First-principles data

With HSE06+SOC, we obtain for hole transport in B3Ca4NaO9 in Ama2 (remark: The holes are so heavy that they may hop rather than move in bands, which the calculation assumes) a Seebeck coefficient at 600 K (doping 1e+18 per cm³) of 768 μV/K, a Seebeck coefficient at 600 K (doping 1e+19 per cm³) of 570 μV/K, a Seebeck coefficient at 600 K (doping 1e+20 per cm³) of 371 μV/K and a Seebeck coefficient at 600 K (doping 1e+21 per cm³) of 166 μV/K.
Calculations on HIK2S in P21/m with HSE06 yield a calculated least direct gap of 4.70 eV, a calculated band gap with spin-orbit coupling of 4.58 eV and a calculated least direct gap with spin-orbit coupling of 4.58 eV.
Calculations on ClF3K2Pd in Amm2 with LDA yield an onset of strong absorption (10 per μm) of 4.230 eV, a reflectance at 589 nm of 9.336 %, a refractive index at 589 nm of 1.878, an extinction coefficient at 589 nm of 0.047, a refractive index at 193 nm of 1.440 and an extinction coefficient at 193 nm of 0.889.
Calculations on AgHf2Ti in P4/mmm with r2SCAN yield an energy of formation of -0.02 eV/atom.
With r2SCAN, we obtain for La2MgY3 in P-1 an elastic constant (C11) of 61.0 GPa, an elastic constant (C12) of 18.9 GPa, an elastic constant (C13) of 23.2 GPa, an elastic constant (C22) of 69.3 GPa, an elastic constant (C23) of 11.4 GPa and an elastic constant (C33) of 65.9 GPa.
Calculations on alpha-Li2MnS4Sn with r2SCAN yield a vibrational free energy (50 K) of 43 meV/atom, a vibrational free energy (100 K) of 40 meV/atom, a vibrational free energy (200 K) of 25 meV/atom, a vibrational free energy (298 K) of 1 meV/atom, a vibrational free energy (600 K) of -114 meV/atom and a vibrational free energy (1000 K) of -325 meV/atom.
With r2SCAN, we obtain for V11Al in Immm an elastic constant (C11) of 186 GPa, an elastic constant (C12) of 121 GPa, an elastic constant (C13) of 116 GPa, an elastic constant (C22) of 220 GPa, an elastic constant (C23) of 98.8 GPa and an elastic constant (C33) of 204 GPa.
Calculations on Co2Pt in P-3m1 (+2% biaxial strain parallel to (0001)) with r2SCAN-L yield a density of states within about 0.2 eV of the Fermi level of 0.917 states/eV per atom, a mean Fermi velocity of 3.694 10⁵ m/s, a spin polarisation near the Fermi level of -63.52 %, a largest spin moment on one atom of 1.884 μB, an energy relative to the unstrained cell of 11.53 meV/atom and a mean in-plane stress, positive in tension of 7.567 GPa.